r²SCAN gives LaMg₃In₂ (Immm) an ε2^inter(0.5 eV) of 39, an ε2^inter(0.75 eV) of 36, an ε2^inter(1 eV) of 37, an ε2^inter(1.25 eV) of 36, an ε2^inter(1.5 eV) of 38 and an ε2^inter(2 eV) of 31.